First-principles data

Calculations on C2/m TaSb2(001) on F-43m CdS(110) with r²SCAN+rVV10 (remark: this method failed a lab check: work of separation) yield a work of separation (WoS) of 1.79 J m⁻². With r²SCAN+rVV10, we obtain for In(001) (I4/mmm) on a ScSb(100) (Fm-3m) substrate a work of separation (WoS) of 0.797 J m⁻², a shortest interatomic distance across the interface of 2.94 angstrom and a work function difference (film minus the substrate) of -0.205 eV. With r²SCAN+rVV10, we obtain for MgO(100) (Fm-3m) on a CdGeAs<sub>2</sub>(100) (I-42d) substrate a work of separation (WoS) of 0.603 J m⁻², a shortest interatomic distance across the interface of 1.93 angstrom and an interface dipole potential of -1.54 eV. Calculations on Fd-3m LaMg2(111) on P-3m1 Ta2C(0001) with r²SCAN+rVV10 yield a work of separation (WoS) of 3.06 J m⁻², a shortest interatomic distance across the interface of 2.96 angstrom and a work function difference (film minus the substrate) of -1.21 eV. With r²SCAN+rVV10, we obtain for As<sub>2</sub>Te<sub>3</sub>(100) (C2/m) on a Bi<sub>2</sub>In<sub>4</sub>S<sub>9</sub>(101) (P2<sub>1</sub>/m) substrate a work of separation (WoS) of 0.39 J m⁻², a shortest interatomic distance across the interface of 3.35 angstrom and an interface dipole potential of 0.06 eV. With r²SCAN+rVV10, we obtain for Cu(111) on RuSi(110) (caesium chloride structure) an interfacial cleavage energy of 3.20 J m⁻², a work of adhesion (capped at twice the metal surface energy) of 3.20 J m⁻², a contact angle of 44 ° and a film–substrate separation of 2.14 angstrom. Calculations on Nb<sub>3</sub>B<sub>4</sub>(001) (Immm) on a SiS<sub>2</sub>(110) (Ibam) substrate, lattice match 2 with r²SCAN+rVV10 (remark: this method failed a lab check: work of separation) yield a work of separation (WoS) of 1.35 J m⁻². With r²SCAN+rVV10, we obtain for LaSn<sub>3</sub>(110) (Pm-3m) on a Co<sub>2</sub>B(101) (I4/mcm) substrate a work of separation (WoS) of 2.73 J m⁻², a shortest interatomic distance across the interface of 2.39 angstrom and a work function difference (film minus the substrate) of -0.33 eV. Calculations on SnO<sub>2</sub>(101) (P4<sub>2</sub>/mnm) on a BaSiO<sub>3</sub>(001) (P2<sub>1</sub>2<sub>1</sub>2<sub>1</sub>) substrate with r²SCAN+rVV10 yield a work of separation (WoS) of 1.35 J m⁻², a shortest interatomic distance across the interface of 2.13 angstrom and an interface dipole potential of 3.23 eV. Calculations on Pt(111) (Fm-3m) on a Fe(110) (Im-3m) substrate with r²SCAN+rVV10 yield a work of separation (WoS) of 5.27 J m⁻², a shortest interatomic distance across the interface of 2.37 angstrom and a work function difference (film minus the substrate) of 0.78 eV. Calculations on TaIrTe<sub>4</sub>(001) (Pmn2<sub>1</sub>) on a LuMg(100) (Pm-3m) substrate with r²SCAN+rVV10 yield a work of separation (WoS) of 1.96 J m⁻², a shortest interatomic distance across the interface of 2.73 angstrom and a work function difference (film minus the substrate) of 1.40 eV. With r²SCAN+rVV10, we obtain for R-3 ZnSnF6(01-12) on Pmc21 ScAlN2(010) [wurtzite (10-10)] a work of separation (WoS) of 0.79 J m⁻², a shortest interatomic distance across the interface of 2.08 angstrom and an interface dipole potential of 1.94 eV. Calculations on BeTe(111)A (F-43m) on an InSe(0001) (P6<sub>3</sub>/mmc) substrate, lattice match 2 with r²SCAN+rVV10 yield a work of separation (WoS) of 0.358 J m⁻², a shortest interatomic distance across the interface of 2.50 angstrom and an interface dipole potential of 0.520 eV. With r²SCAN+rVV10, we obtain for Pm-3m CoAl(110) on P63/mmc TiSe(10-10) a work of separation (WoS) of 1.80 J m⁻², a shortest interatomic distance across the interface of 2.24 angstrom and a work function difference (film minus the substrate) of 1.02 eV. Calculations on ZrCoBi(110) (F-43m) on an InP(110) (F-43m) substrate with r²SCAN+rVV10 yield a work of separation (WoS) of 2.23 J m⁻², a shortest interatomic distance across the interface of 2.20 angstrom and an interface dipole potential of -0.293 eV. With r²SCAN+rVV10, we obtain for P6/mmm NbB2(0001) on P63/mmc Ru(0001) a work of separation (WoS) of 5.83 J m⁻², a shortest interatomic distance across the interface of 2.51 angstrom and a work function difference (film minus the substrate) of -0.524 eV.